Computed values

Formula, Space group, Method, Result
tetragonal Pt4Pd3Co, "I4/mmm, #139", r2SCAN with spin–orbit coupling, "orbital moments (spins along a, Co) 0.050 μB; orbital moments (spins along a, Pt) 0.119 μB"
tetragonal ZnCoMn2N, "P4/mmm, #123", r2SCAN with spin–orbit coupling, "orbital moments (spins along a, Zn) -0.002 μB; orbital moments (spins along a, N) -0.002 μB"